Calculated properties

r2SCAN meta-GGA gives Li2NiPdCd2In2 in #115 an energy above the ground-state hull of 14 meV atom⁻¹, an atomisation energy per atom of 2.71 eV atom⁻¹, a density of states at the Fermi level of 0.32 per eV per atom, an unrenormalized Sommerfeld coefficient γ0 of 6.08 mJ/(mol K²) and a ρ_calc of 7.96 g cm⁻³.

r2SCAN meta-GGA gives Cr6AlSi in Pm-3 an energy above the ground-state hull of 101 meV atom⁻¹, an atomisation energy per atom of 3.69 eV atom⁻¹, a density of states at the Fermi level of 0.44 per eV per atom, an unrenormalized Sommerfeld coefficient γ0 of 8.24 mJ/(mol K²) and a ρ_calc of 6.14 g cm⁻³.